KPaRb2S4 (space group P2/m) | HSE06 | calculated band gap E_g 2.75 eV